Simulation summary

CoAlB [I4/mmm] was studied in DFT-r2SCAN, where its volume of the conventional unit cell (Z = 4) equals 124.7 Å³.

PtSi (platinum silicide) [Pm-3m] was studied in DFT-PBE, where its volume of the conventional unit cell (2 atoms) equals 29.20 Å³.

Within DFT-r2SCAN, CNRuTi [P3m1] is found to have a volume of the conventional unit cell of 48.41 Å³ and a number of atoms in the cell of 4.

AuKSe2 [P4/mbm] was studied in HSEsol, where its volume of the conventional unit cell equals 217.4 Å³ and its number of formula units Z equals 2.

Within optB88-vdW, As6Ba2Ca3Sr [R32] is found to have a volume of the conventional unit cell (hexagonal axes, 36 atoms) of 1120 Å³.

Cu2FeGeSe4 [Pmn2_1] was studied in PET-OMat-S (machine-learned potential) (remark: not the ground state), where its volume of the conventional unit cell (16 atoms) equals 356.0 Å³ and its volume per atom equals 22.25 Å³.

Ba3Sr3AuZn2 [Imm2] was studied in DFT-r2SCAN, where its volume of the conventional unit cell equals 1426 Å³ and its number of atoms in the cell equals 36.

Mg9Y [P-6m2] was studied in DFT-r2SCAN, where its volume of the conventional unit cell (10 atoms) equals 237.6 Å³.

Within DFT-r2SCAN, AsCuFSr [P4/nmm] is found to have a volume of the conventional unit cell (8 atoms) of 145.0 Å³ and a volume per atom of 18.13 Å³.

K2MgMo2O8·2H2O [P-1] was studied in r²SCAN+rVV10, where its volume of the conventional unit cell (Z = 1) equals 242.8 Å³ and its volume per atom equals 12.78 Å³.

Within vdW-DF3-opt2, O8PdTc2 [P-4] is found to have a volume of the conventional unit cell of 183.1 Å³ and a number of formula units Z of 1.

Within PET-OMat-S (machine-learned potential), AgAsLiMnTe4 [I-4] is found to have a volume of the conventional unit cell (Z = 2) of 505.6 Å³.

Cu5NiSn2 [Pmm2] was studied in SevenNet-0 (machine-learned potential), where its volume of the conventional unit cell equals 112.6 Å³ and its number of atoms in the cell equals 8.

BaCaLi2Zn2 [P-3m1] was studied in DFT-PBEsol, where its volume of the conventional unit cell equals 156.4 Å³ and its number of formula units Z equals 1.

Within r²SCAN+rVV10, AsCs4I [P2_1/m] is found to have a volume of the conventional unit cell (12 atoms) of 563.3 Å³.

Co3Si [P6_3/mmc] was studied in DFT-PBE, where its volume of the conventional unit cell equals 83.76 Å³, its number of formula units Z equals 2 and its volume per atom equals 10.47 Å³.

Within DFT-r2SCAN, Nb5W [P2/m] is found to have a volume of the conventional unit cell of 105.4 Å³, a number of formula units Z of 1 and a volume per atom of 17.56 Å³.

Within DFT-r2SCAN, NiPtV [Imm2] is found to have a volume of the conventional unit cell (6 atoms) of 76.92 Å³.

Within SevenNet-l3i5 (machine-learned potential), double perovskite Cs2F6InNa is found to have a volume of the conventional unit cell of 744.8 Å³ and a number of formula units Z of 4.

Within PET-OMat-S (machine-learned potential), B3P2As [Pmm2] is found to have a volume of the conventional unit cell of 149.6 Å³, a number of atoms in the cell of 12 and a volume per atom of 12.47 Å³.

Within r²SCAN+rVV10, Al2NbVTe6 [P1] is found to have a volume of the conventional unit cell of 576.0 Å³ and a number of formula units Z of 2.

Within PET-MAD-S 1.6 (machine-learned potential), Mg5S2Se3 [Imm2] is found to have a volume of the conventional unit cell of 497.0 Å³ and a number of formula units Z of 2.

SnGe7 [P-43m] was studied in PET-OMAD-S (machine-learned potential), where its volume of the conventional unit cell equals 193.7 Å³ and its number of atoms in the cell equals 8.

Within optB86b-vdW, Ni2Si (dinickel silicide) [Pnma] is found to have a volume of the conventional unit cell (Z = 4) of 130.6 Å³ and a volume per atom of 10.88 Å³.

Within r²SCAN0, potassium red bronze (KMo3O9) is found to have a volume of the conventional unit cell of 705.6 Å³ and a number of formula units Z of 4.

ordered Cs0.5K0.5NaSe [P2_1/m] was studied in DFT-PBEsol, where its volume of the conventional unit cell (12 atoms) equals 368.4 Å³.

Within PBE+D3(BJ), S3Se5Sn3Ti [P3m1] is found to have a volume of the conventional unit cell of 280.5 Å³ and a number of atoms in the cell of 12.

Within PBE+D3, zinc-blende GaAs [F-43m] is found to have a volume of the conventional unit cell (8 atoms) of 186.8 Å³.

Within DFT-r2SCAN, Zn2SnS4 [I-4] is found to have a volume of the conventional unit cell of 313.7 Å³ and a number of formula units Z of 2.

Co2Ta [Fd-3m] was studied in DFT-r2SCAN (remark: doubtful), where its volume of the conventional unit cell (Z = 8) equals 308.3 Å³.

Ag3Sn [Pm-3m] was studied in DFT-PBEsol, where its volume of the conventional unit cell (Z = 1) equals 74.76 Å³.

Se2SnSr [Cm] was studied in DFT (LDA), where its volume of the conventional unit cell (8 atoms) equals 220.2 Å³.